- Ti4AlGeN2 (P-6m2): r²SCAN energy above hull 42 meV/atom, cohesive energy 5.76 eV/atom, states at Fermi level 0.44 per eV per atom, unenhanced Sommerfeld coefficient 8.24 mJ/(mol K²), density 5.14 g/cm³
- BaHf2N3 (Immm): r²SCAN energy above hull 40 meV/atom, cohesive energy 6.50 eV/atom, states at Fermi level 0.26 per eV per atom, unenhanced Sommerfeld coefficient 3.72 mJ/(mol K²), density 9.65 g/cm³, formation energy with spin-orbit coupling -1.647 eV/atom
- Y4AlTe3 (Cmmm): r2SCAN+rVV10 energy above hull 39 meV/atom, cohesive energy 4.87 eV/atom, states at Fermi level 0.43 per eV per atom, unenhanced Sommerfeld coefficient 8.08 mJ/(mol K²), density 5.51 g/cm³, formation energy with spin-orbit coupling -1.284 eV/atom
- Ca2TaPt4Ga3 (P-4m2): r²SCAN energy above hull 57 meV/atom, cohesive energy 5.19 eV/atom, states at Fermi level 0.49 per eV per atom, unenhanced Sommerfeld coefficient 11.7 mJ/(mol K²), density 11 g/cm³, formation energy with spin-orbit coupling -0.844 eV/atom
- KNiOs2O8 (C2/m): r2SCAN+U energy above hull 97 meV/atom, states at Fermi level 0.15 per eV per atom, unenhanced Sommerfeld coefficient 4.1 mJ/(mol K²), density 6.12 g/cm³, formation energy with spin-orbit coupling -1.267 eV/atom
- ZrCu3 (Pmmn): r²SCAN energy above hull 45 meV/atom, cohesive energy 4.48 eV/atom, states at Fermi level 0.57 per eV per atom, unenhanced Sommerfeld coefficient 5.40 mJ/(mol K²), density 8.25 g/cm³
- Gd3Ni7B2 (P63/mmc): r²SCAN energy above hull 0.0 meV/atom, cohesive energy 5.19 eV/atom, states at Fermi level 0.42 per eV per atom, unenhanced Sommerfeld coefficient 12.0 mJ/(mol K²), density 9.44 g/cm³
- Mn4GaAl3 (Pmmm): r²SCAN energy above hull 0.0 meV/atom, cohesive energy 3.62 eV/atom, states at Fermi level 0.35 per eV per atom, unenhanced Sommerfeld coefficient 6.64 mJ/(mol K²), density 5.51 g/cm³
- Mg4Pd3In8 (P-4m2): r²SCAN energy above hull 64 meV/atom, cohesive energy 2.86 eV/atom, states at Fermi level 0.36 per eV per atom, unenhanced Sommerfeld coefficient 12.6 mJ/(mol K²), density 6.84 g/cm³
- Ti2MnCo3 (P6_3/mmc): r²SCAN energy above hull 174 meV/atom, cohesive energy 4.69 eV/atom, states at Fermi level 0.90 per eV per atom, unenhanced Sommerfeld coefficient 12.66 mJ/(mol K²), density 7.10 g/cm³
- La5Ir3 (P4/ncc): r²SCAN energy above hull 0.0 meV/atom, cohesive energy 5.86 eV/atom, states at Fermi level 0.82 per eV per atom, unenhanced Sommerfeld coefficient 15.52 mJ/(mol K²), density 9.72 g/cm³, formation energy with spin-orbit coupling -0.710 eV/atom
- Mg8Pt2Au (Immm): r²SCAN energy above hull 29 meV/atom, cohesive energy 3.15 eV/atom, states at Fermi level 0.32 per eV per atom, unenhanced Sommerfeld coefficient 8.5 mJ/(mol K²), density 6.39 g/cm³, formation energy with spin-orbit coupling -0.553 eV/atom
- SrTiPt2Al (I-4m2): r²SCAN energy above hull 29 meV/atom, cohesive energy 5.24 eV/atom, states at Fermi level 1.00 per eV per atom, unenhanced Sommerfeld coefficient 11.80 mJ/(mol K²), density 9.07 g/cm³, formation energy with spin-orbit coupling -0.952 eV/atom
- HfTiSbP (P6_3mc): r²SCAN energy above hull 2 meV/atom, cohesive energy 5.30 eV/atom, states at Fermi level 0.26 per eV per atom, unenhanced Sommerfeld coefficient 2.44 mJ/(mol K²), density 8.16 g/cm³, formation energy with spin-orbit coupling -1.058 eV/atom
- CaLaSn4 (Cmcm): r²SCAN energy above hull 81 meV/atom, cohesive energy 3.73 eV/atom, states at Fermi level 0.51 per eV per atom, unenhanced Sommerfeld coefficient 7.20 mJ/(mol K²), density 6.14 g/cm³, formation energy with spin-orbit coupling -0.557 eV/atom
- Fr2MoI6 (Fm-3m): r2SCAN+U+rVV10 energy above hull 50 meV/atom, states at Fermi level 1.26 per eV per atom, unenhanced Sommerfeld coefficient 26.73 mJ/(mol K²), density 5.69 g/cm³, formation energy with spin-orbit coupling -0.996 eV/atom
- V3Ni5 (Cmmm): r²SCAN energy above hull 67 meV/atom, cohesive energy 4.81 eV/atom, states at Fermi level 0.78 per eV per atom, unenhanced Sommerfeld coefficient 14.80 mJ/(mol K²), density 8.17 g/cm³
- Sr2Zn2In3 (Cmcm): r²SCAN energy above hull 110 meV/atom, cohesive energy 2.35 eV/atom, states at Fermi level 0.53 per eV per atom, unenhanced Sommerfeld coefficient 8.82 mJ/(mol K²), density 5.68 g/cm³
- TiS (titanium(II) sulfide) (P-6m2): r²SCAN energy above hull 0.0 meV/atom, cohesive energy 5.47 eV/atom, states at Fermi level 0.15 per eV per atom, unenhanced Sommerfeld coefficient 0.68 mJ/(mol K²), density 4.47 g/cm³; vs observed: TiS (hexagonal, P63/mmc): density = 4.46 g/cm³ (theoretical density)
- Ti2VC2 (C2/m): r²SCAN energy above hull 73 meV/atom, cohesive energy 6.62 eV/atom, states at Fermi level 0.37 per eV per atom, unenhanced Sommerfeld coefficient 4.30 mJ/(mol K²), density 4.91 g/cm³
- ScNi6P4 (P-6m2): r²SCAN energy above hull 57 meV/atom, cohesive energy 4.85 eV/atom, states at Fermi level 0.38 per eV per atom, unenhanced Sommerfeld coefficient 9.9 mJ/(mol K²), density 6.66 g/cm³
- Y7RuS5 (Cmc2_1): r²SCAN energy above hull 4 meV/atom, cohesive energy 5.66 eV/atom, states at Fermi level 0.43 per eV per atom, unenhanced Sommerfeld coefficient 13.1 mJ/(mol K²), density 5.01 g/cm³
- Ni5Ge (Cmme): r²SCAN energy above hull 41 meV/atom, cohesive energy 4.65 eV/atom, states at Fermi level 0.95 per eV per atom, unenhanced Sommerfeld coefficient 13.38 mJ/(mol K²), density 9.32 g/cm³
- Ca2Ir3CuSn4 (P-4m2): r²SCAN energy above hull 87 meV/atom, cohesive energy 4.68 eV/atom, states at Fermi level 0.56 per eV per atom, unenhanced Sommerfeld coefficient 13.1 mJ/(mol K²), density 9.23 g/cm³, formation energy with spin-orbit coupling -0.417 eV/atom
- ScZnGa5 (P4/mmm): r²SCAN energy above hull 89 meV/atom, cohesive energy 3.02 eV/atom, states at Fermi level 0.26 per eV per atom, unenhanced Sommerfeld coefficient 4.27 mJ/(mol K²), density 6.19 g/cm³
- HfVFe (Imma): r²SCAN energy above hull 0.0 meV/atom, cohesive energy 5.39 eV/atom, states at Fermi level 0.61 per eV per atom, unenhanced Sommerfeld coefficient 4.29 mJ/(mol K²), density 10.33 g/cm³, formation energy with spin-orbit coupling -0.160 eV/atom
- Zr6Pd7Al16 (Fm-3m): r²SCAN energy above hull 0.0 meV/atom, cohesive energy 4.95 eV/atom, states at Fermi level 0.26 per eV per atom, unenhanced Sommerfeld coefficient 17.7 mJ/(mol K²), density 6.05 g/cm³
- ZrTi2Ni9 (R3m): r²SCAN energy above hull 19 meV/atom, cohesive energy 5.18 eV/atom, states at Fermi level 0.29 per eV per atom, unenhanced Sommerfeld coefficient 8.3 mJ/(mol K²), density 8.34 g/cm³
- Y2Zn2Ga3 (Cmcm): r²SCAN energy above hull 7 meV/atom, cohesive energy 3.46 eV/atom, states at Fermi level 0.27 per eV per atom, unenhanced Sommerfeld coefficient 4.41 mJ/(mol K²), density 6.35 g/cm³
- Ca2ZrPt4Ga3 (P-4m2): r²SCAN energy above hull 57 meV/atom, cohesive energy 5.08 eV/atom, states at Fermi level 0.51 per eV per atom, unenhanced Sommerfeld coefficient 12.0 mJ/(mol K²), density 9.95 g/cm³, formation energy with spin-orbit coupling -0.957 eV/atom
- HfZr2Ga2 (P4/mbm): r²SCAN energy above hull 0.0 meV/atom, cohesive energy 5.28 eV/atom, states at Fermi level 0.86 per eV per atom, unenhanced Sommerfeld coefficient 10.15 mJ/(mol K²), density 8.44 g/cm³, formation energy with spin-orbit coupling -0.601 eV/atom
- SrCu4Sb2 (P4_2/mnm): r²SCAN energy above hull 116 meV/atom, cohesive energy 3.45 eV/atom, states at Fermi level 0.27 per eV per atom, unenhanced Sommerfeld coefficient 4.41 mJ/(mol K²), density 7.27 g/cm³, formation energy with spin-orbit coupling -0.243 eV/atom